DFT results

| Crystal | Space group | Method | Result |
|---|---|---|---|
| CsNaMg2P2 | P4mm | DFT (LDA) | CBM effective mass 0.18 m0 |
| NaTiI4 | P2/m | hybrid DFT (HSE06) | calculated direct gap E_g^dir 2.58 eV; calculated fundamental gap including spin–orbit effects 2.10 eV |